With r2SCAN with HSE06 band edges, we obtain for a Si atom occupying a vanadium lattice site (Si$_{\mathrm{V}}$) in VGaO$_{4}$ (C2/m) an emission width at 300 K (electron capture at charge 0) of 0.64 eV.

With r2SCAN with HSE06 band edges, we obtain for a Te vacancy (V$_{\mathrm{Te}}$) in Al$_{2}$Cu$_{2}$TeSe$_{3}$ (C2) an emission width at 300 K (hole capture at charge +1) of 0.13 eV.

With r2SCAN with HSE06 band edges, we obtain for a N-on-Ga antisite defect (N$_{\mathrm{Ga}}$) in ordered Ga$_{0.25}$Al$_{0.75}$N (P$\bar{4}$3m) an emission width at 300 K (electron capture at charge +1) of 0.65 eV.

With r2SCAN+rVV10 with HSE06 band edges, we obtain for a P atom occupying a Si lattice site (P$_{\mathrm{Si}}$) in GeSiS$_{3}$ (P2$_{1}$/c) an emission width at 300 K (electron capture at charge 0) of 0.58 eV.

With r2SCAN with HSE06 band edges, we obtain for interstitial H in Be2SeS (I-42d) an emission width at 300 K (electron capture at charge 0) of 0.64 eV.

Calculations on the S self-interstitial (S$_{\mathrm{i}}$) in Sc$_{2}$S$_{3}$ (C2/m) with r2SCAN with HSE06 band edges yield an emission width at 300 K (electron capture at charge +1) of 0.37 eV.

With DD-RSH-CAM, we obtain for a Nb atom occupying a Zr lattice site (Nb$_{\mathrm{Zr}}$) in Zr$_{3}$GeO$_{8}$ (I$\bar{4}$2m) (2a (0, 0, 0)) an emission width at 300 K (hole capture at charge 0) of 0.64 eV.

With r2SCAN with HSE06 band edges, we obtain for a Ti atom occupying a Ta lattice site (Ti$_{\mathrm{Ta}}$) in TaInSr$_{2}$O$_{6}$ (C2/m) (remark: further charges may be stable) an emission width at 300 K (electron capture at charge 0) of 0.69 eV.

With r2SCAN with HSE06 band edges, we obtain for Sb on Sn's site in SrZnSn(PO4)2 (P-1) (remark: further charges may be stable) an emission width at 300 K (hole capture at charge -1) of 0.68 eV.

With r2SCAN+rVV10 with HSE06 band edges, we obtain for a Te atom occupying an I lattice site (Te$_{\mathrm{I}}$) in PbIBr (Pnma) (remark: further charges may be stable) an emission width at 300 K (electron capture at charge 0) of 0.43 eV.

With r2SCAN with HSE06 band edges, we obtain for a Pd atom occupying an Al lattice site (Pd$_{\mathrm{Al}}$) in w-AlN an emission width at 300 K (hole capture at charge -1) of 0.49 eV.

With r2SCAN with HSE06 band edges, we obtain for a F atom occupying a S lattice site (F$_{\mathrm{S}}$) in NiAgSbS$_{3}$ (P2$_{1}$2$_{1}$2$_{1}$) (4a (0.16, 0.12, 0.91)) an emission width at 300 K (hole capture at charge 0) of 0.25 eV.

With r2SCAN with HSE06 band edges, we obtain for an O vacancy (V$_{\mathrm{O}}$) in PbNa$_{4}$O$_{4}$ (P$\bar{1}$) (crystallographic site 2i, (x, y, z) = (0.01, 0.69, 0.62)) (remark: further charges may be stable) an emission width at 300 K (hole capture at charge 0) of 0.49 eV.

Calculations on a Cl atom occupying a S lattice site (Cl$_{\mathrm{S}}$) in 3R-WS$_{2}$ (3a (0, 0, 0.42)) with r2SCAN+rVV10 with HSE06 band edges yield an emission width at 300 K (hole capture at charge 0) of 0.22 eV.

With DFT-HSE06, we obtain for the Nb self-interstitial (Nb$_{\mathrm{i}}$) in ferroelectric NbLiO$_{3}$ (R3c) (remark: further charges may be stable) an emission width at 300 K (hole capture at charge +4) of 0.68 eV.

With r2SCAN with HSE06 band edges, we obtain for a Ca vacancy (V$_{\mathrm{Ca}}$) in CaSrNF (R3m) an emission width at 300 K (electron capture at charge -1) of 0.46 eV.